Q: What does r²SCAN+rVV10 give for beryllium fluoride (I-43m, no. 217)?
A: The unit cell volume (36 atoms) is 549.7 Å³ and the volume per atom is 15.27 Å³.

Q: What does PBEsol give for cadmium sulfide (P42/mnm, no. 136)?
A: The cell volume is 208.8 Å³, the number of atoms in the cell is 8 and the volume per atom is 26.10 Å³.

Q: What does r2SCAN give for Hf3RhCo2Al3 (P-62m)?
A: The unit cell volume (9 atoms) is 141.8 Å³.

Q: What does PBEsol give for germanium dioxide (I41/amd, no. 141)?
A: The cell volume is 126.1 Å³ and the number of formula units Z is 4.

Q: What does LAK give for molybdenum digermanide (P6222, no. 180)?
A: The volume of the unit cell is 139.3 Å³ and the number of atoms in the cell is 9.

Q: What does r²SCAN+rVV10 give for TcRbCl5 (C2/c, no. 15)?
A: The unit cell volume is 778.4 Å³ and the number of formula units Z is 4.

Task: estimate the r2SCAN result for InPoBr (Pmmn).
Answer: volume of the unit cell (Z = 2) 210.6 Å³

Task: estimate the BEEF-vdW result for Rh7Ag (Fm-3m).
Answer: volume of the conventional unit cell 471.5 Å³, number of formula units Z 4 and volume per atom 14.73 Å³

Q: What does r2SCAN give for NbBiSr2O6 (C2/m, no. 12)?
A: The conventional cell volume (20 atoms) is 296.4 Å³.

Q: What does GFN1-xTB (tight binding) give for MoV4C4 (I4/m, no. 87)?
A: The volume of the unit cell is 171.2 Å³, the number of atoms in the cell is 18 and the volume per atom is 9.510 Å³.

Task: estimate the PBEsol result for Ru2VZr (P4/mmm, no. 123).
Answer: unit cell volume (4 atoms) 60.07 Å³ and volume per atom 15.02 Å³

Task: estimate the PET-MAD-S 1.6 (machine-learned potential) result for Hf3Ti2TaN6 (C2/m).
Answer: volume of the unit cell (Z = 2) 258.4 Å³ and volume per atom 10.77 Å³

Q: What does MACE-MPA-0 (machine-learned potential) give for Mn2SrP2 (P-3m1, no. 164)?
A: The conventional cell volume (5 atoms) is 91.52 Å³.

Task: estimate the r2SCAN result for CdPd2Dy2 (P4/mbm, no. 127).
Answer: unit cell volume (Z = 2) 216.4 Å³

Task: estimate the r2SCAN result for SnInAuS3 (Cmcm, no. 63).
Answer: unit cell volume (24 atoms) 556.6 Å³ and volume per atom 23.19 Å³

Task: estimate the SevenNet-0 (machine-learned potential) result for HfSiC2 (P63mc).
Answer: volume of the unit cell 102.5 Å³, number of atoms in the cell 8 and volume per atom 12.81 Å³

Task: estimate the r²SCAN+rVV10 result for (NH3OH)C3H2O2N9 (P1, no. 1).
Answer: conventional cell volume (Z = 1) 199.8 Å³

Task: estimate the r²SCAN+rVV10 result for TiSnTe (P4/nmm).
Answer: volume of the unit cell (Z = 2) 133.1 Å³

Q: What does r2SCAN give for Ag7SeS3 (Cm, no. 8)?
A: The unit cell volume is 455.0 Å³ and the number of atoms in the cell is 22.

Q: What does MACE-MPA-0 (machine-learned potential) give for ZnCdO2 (Cmmm, no. 65)?
A: The cell volume V is 245.2 Å³, the number of formula units Z is 4 and the volume per atom is 15.33 Å³.

Task: estimate the r2SCAN result for Cu8Ni (I4/mmm, no. 139).
Answer: conventional cell volume 203.2 Å³ and number of formula units Z 2

Q: What does r2SCAN give for Sc3B2N4 (P-1)?
A: The unit-cell volume is 91.26 Å³, the number of atoms in the cell is 9 and the volume per atom is 10.14 Å³.

Q: What does PBEsol give for GaTi2N (R-3m, no. 166)?
A: The volume of the conventional unit cell (hexagonal axes) is 152.3 Å³ and the number of atoms in the cell is 12.

Q: What does optB86b-vdW give for GaNi2Y2 (Immm, no. 71)?
A: The conventional cell volume is 181.8 Å³ and the number of formula units Z is 2.

Q: What does r2SCAN give for YGe2 (Cmcm)?
A: The cell volume V is 258.0 Å³ and the number of formula units Z is 4.

Task: estimate the PET-OMat-S+D3(BJ) (machine-learned potential) result for As2SeTe2 (C2/m, no. 12).
Answer: unit-cell volume 515.0 Å³ and number of atoms in the cell 20

Task: estimate the PBE result for SnSi5 (P3m1, no. 156).
Answer: volume of the conventional unit cell 136.7 Å³ and number of atoms in the cell 6

Q: What does PBEsol give for trivanadium tetrasulfide (C2/m, no. 12) (remark: not the ground state)?
A: The conventional cell volume (14 atoms) is 205.2 Å³ and the volume per atom is 14.66 Å³.

Task: estimate the rVV10 result for TaS2H (R3m, no. 160).
Answer: volume of the conventional unit cell (hexagonal axes, 12 atoms) 186.3 Å³ and volume per atom 15.53 Å³

Task: estimate the optPBE-vdW result for Co4Ru3Ni (C222, no. 21).
Answer: volume of the unit cell (16 atoms) 191.9 Å³ and volume per atom 12.00 Å³

Q: What does PBEsol give for PtCo2Hf3Ge3 (Amm2, no. 38)?
A: The volume of the conventional unit cell (18 atoms) is 276.0 Å³.

Task: estimate the MACE-MPA-0 (machine-learned potential) result for ordered Al0.5Ga0.5Sb (P3m1, no. 156).
Answer: unit-cell volume 119.4 Å³ and number of atoms in the cell 4